Computed values

compound  symmetry  theory  result
FeO6Ti2Zn  R3, No. 146  r2SCAN  unit cell volume (hexagonal axes, Z = 3) 310.7 Å³
In2SSe  P3m1, No. 156  PET-OMAD-S+D3(BJ) (machine-learned potential)  volume of the unit cell 207.0 Å³; number of formula units Z 2
InIr7  Fm-3m, No. 225  PET-MAD-S 1.6 (machine-learned potential)  cell volume (Z = 4) 470.6 Å³; volume per atom 14.71 Å³
elpasolite Cl6Cs2LiLu  -  PET-OMat-S+D3(BJ) (machine-learned potential)  unit cell volume (Z = 4) 1107 Å³
α-GeN2Sr2  -  r2SCAN  volume of the conventional unit cell 746.0 Å³; number of formula units Z 8; volume per atom 18.65 Å³
BaMoO4Sr  I4mm, No. 107  r2SCAN  unit cell volume (14 atoms) 206.8 Å³
MgSiO3 post-perovskite  Cmcm  mBEEF  conventional cell volume (20 atoms) 161.7 Å³
Rb2CN2 (rubidium carbodiimide)  C2/m, No. 12  rev-vdW-DF2  volume of the unit cell (10 atoms) 203.8 Å³
PtTe2Y2  P-3m1, No. 164  r²SCAN+rVV10  cell volume (5 atoms) 157.4 Å³
B1 zirconium carbide  -  rev-vdW-DF2  unit-cell volume 103.6 Å³; number of formula units Z 4; volume per atom 12.95 Å³
O18V13Zn  P1, No. 1  r²SCAN+U  cell volume V 348.2 Å³; number of formula units Z 1; volume per atom 10.88 Å³
BInN2  P-6m2, No. 187  LDA  volume of the conventional unit cell 56.24 Å³; number of atoms in the cell 4
Zn2HgO3  C2/m  GAM  volume of the unit cell (12 atoms) 158.5 Å³
LaRhAs  I41md  PBEsol  volume of the unit cell 256.6 Å³; number of atoms in the cell 12
Be3P2 (beryllium phosphide)  Cmmm, No. 65  r²SCANh  volume of the conventional unit cell 263.2 Å³; number of atoms in the cell 20
AlFe2S4  R3m, No. 160  r2SCAN  volume of the conventional unit cell (hexagonal axes, 42 atoms) 747.2 Å³; volume per atom 17.79 Å³
CdF6Pd  R-3, No. 148  PET-OMAD-S (machine-learned potential)  cell volume V (hexagonal axes) 328.8 Å³; number of atoms in the cell 24
AlGaGe2Nb3Ta5  P1, No. 1  PBEsol  unit cell volume 199.4 Å³; number of formula units Z 1
Ag2Al2S3Se  C2, No. 5  MACE-MPA-0 (machine-learned potential)  unit cell volume (16 atoms) 362.7 Å³
AlNi2Ta  P4/mmm, No. 123  mBEEF  unit cell volume 50.40 Å³; number of atoms in the cell 4; volume per atom 12.60 Å³
Sc2AsSe  C2/m  PET-MAD-S 1.6 (machine-learned potential)  cell volume V (8 atoms) 163.3 Å³
hexagonal close-packed ruthenium  -  PBE  volume of the conventional unit cell 27.52 Å³; number of atoms in the cell 2; volume per atom 13.76 Å³
L12 Fe3Ni  -  PBEsol  volume of the unit cell 42.13 Å³; number of atoms in the cell 4
Cd2S2SeZn  P3m1, No. 156  PET-MAD-S 1.6 (machine-learned potential)  volume of the unit cell 146.6 Å³; number of atoms in the cell 6; volume per atom 24.44 Å³